First-principles data

At the r2SCAN meta-GGA level, beta-manganese monoboride shows a formation energy of -0.47 eV/atom. Experimentally, it has a formation enthalpy of -75.3 kJ/mol (298 K).
According to r²SCAN+rVV10, SrOsCl$_6$ [R-3m, #166] has a formation energy of -1.45 eV/atom.
At the r²SCAN+D3(BJ) level, TaWS$_2$Se$_2$ [P-3m1, #164] shows a formation energy of -0.94 eV/atom.
According to r2SCAN meta-GGA, Nb$_4$Ru$_5$Al [P4/mmm, #123] has a formation energy of -0.40 eV/atom.
At the r²SCAN+U level, NiPtO$_4$ [I4$_1$md, #109] shows a formation energy of -0.74 eV/atom.
At the r2SCAN meta-GGA level, Y$_3$Pd$_4$Al$_7$ [C2/m, #12] shows a formation energy of -0.83 eV/atom.
According to r²SCAN+rVV10, RbBeP [Pnma, #62] has a formation energy of -0.59 eV/atom.
At the r2SCAN meta-GGA level, La$_2$Y$_3$Ga$_4$ [P2$_1$/c, #14] shows a formation energy of -0.69 eV/atom.
At the r2SCAN meta-GGA level, Sr2Ca3Si2N6 [C2/c] shows a formation energy of -1.32 eV/atom.
According to r²SCAN+U, RbNiCl$_3$ (rubidium nickel chloride) [P6$_3$/mmc, #194] has a formation energy of -1.56 eV/atom.
According to r2SCAN meta-GGA, AlP (aluminium phosphide) [P4$_2$/mnm, #136] has a formation energy of -0.67 eV/atom. Experiment gives AlP (F-43m) a formation enthalpy of -166.5 kJ/mol (single crystal, 298 K).
At the GGA-PBEsol level, AgGaSe$_2$O$_8$ [C2/m, #12] shows a formation energy of -0.83 eV/atom.
At the HSEsol level, NaHg6InSi4O4F24 [C2] shows a formation energy of -2.38 eV/atom.
At the r²SCAN+rVV10 level, Na$_2$LiP$_3$O$_9$·4H$_2$O [P-1, #2] shows a formation energy of -1.84 eV/atom.
According to GGA-PBEsol, InAl$_2$P$_2$Sb [I-4m2, #119] has a formation energy of -0.26 eV/atom.
At the r²SCAN+rVV10 level, Cs$_4$BaSn$_3$Se$_9$ [R3, #146] shows a formation energy of -1.16 eV/atom.
According to r2SCAN meta-GGA, W$_{12}$SiB$_6$ [Im-3, #204] has a formation energy of -0.16 eV/atom.
According to GGA-PBEsol, Cd$_4$Zn$_2$Se$_3$STe$_2$ [C2, #5] has a formation energy of -0.52 eV/atom.
At the r2SCAN meta-GGA level, TiNiPd$_3$ [C2/m, #12] shows a formation energy of -0.43 eV/atom.
At the GGA-PBEsol level, BaPtSn [P2$_1$3, #198] shows a formation energy of -0.85 eV/atom.
At the vdW-DF-cx level, BaPbHf$_2$O$_6$ [Pmm2, #25] (remark: doubtful: it includes the strain energy of another functional's geometry) shows a formation energy of -3.23 eV/atom.
According to r²SCAN+SOC, BaSr$_2$In$_3$ [P4/mmm, #123] has a formation energy of -0.54 eV/atom.
At the HSE06 hybrid DFT level, ordered BaZn$_2$AlSi$_{0.5}$Ge$_{0.5}$ [Amm2, #38] shows a formation energy of -0.32 eV/atom.
According to r2SCAN meta-GGA, CsBiMgF$_6$ [Imma, #74] has a formation energy of -3.09 eV/atom.